Calculated properties

r²SCAN+rVV10 gives amorphous In89Hf11 oxide (remark: a learned potential made the glass; this method failed its lab check; its conductivities tend to be low) a kAF (T = 300 K) of 0.791 W/m-K and a heat diffusivity at room temperature of 0.323 mm²/s. r²SCAN+rVV10 predicts that In₄₀O₆₀ glass (remark: a learned potential made the glass; this method failed its lab check; its conductivities tend to be low) has a kAF (T = 300 K) of 0.802 W/m-K and a heat diffusivity at room temperature of 0.326 mm²/s. r²SCAN+rVV10 gives Sb₄₀S₆₀ glass (remark: a learned potential made the glass; this method failed its lab check; its conductivities tend to be low) a kAF (T = 300 K) of 0.221 W/m-K and a heat diffusivity at room temperature of 0.161 mm²/s. r²SCAN+rVV10 predicts that amorphous Ge28As26Sb15Se31 (remark: a learned potential made the glass; this method failed its lab check; its conductivities tend to be low) has a kAF (T = 300 K) of 0.178 W/m-K and a heat diffusivity at room temperature of 0.123 mm²/s. r²SCAN+rVV10 gives 46Ga₂O₃·46.7ZnO·7.3MgO glass (remark: a learned potential made the glass; this method failed its lab check; its conductivities tend to be low) a kAF (T = 300 K) of 0.822 W/m-K and a heat diffusivity at room temperature of 0.319 mm²/s. r²SCAN+rVV10 predicts that 66.7SiO₂·19.3Al₂O₃·14B₂O₃ glass (remark: a learned potential made the glass; this method failed its lab check; its conductivities tend to be low) has a kAF (T = 300 K) of 0.800 W/m-K and a heat diffusivity at room temperature of 0.455 mm²/s. r²SCAN+rVV10 gives Ge₂₂As₃₁Te₄₇ glass (remark: a learned potential made the glass; this method failed its lab check; its conductivities tend to be low) a kAF (T = 300 K) of 0.139 W/m-K and a heat diffusivity at room temperature of 0.109 mm²/s. r²SCAN+rVV10 predicts that As₂₄Te₃₇Se₃₉ glass (remark: a learned potential made the glass; this method failed its lab check; its conductivities tend to be low) has a kAF (T = 300 K) of 0.134 W/m-K and a heat diffusivity at room temperature of 0.108 mm²/s.